DFT results

Task: estimate the r2SCAN result for Mn2Ni3In (P-3m1, trigonal).
Answer: volume 13.3 Å3/atom

Task: estimate the r2SCAN+D3(BJ) result for HfTi3N4 (Pm-3m).
Answer: volume 10.0 Å3/atom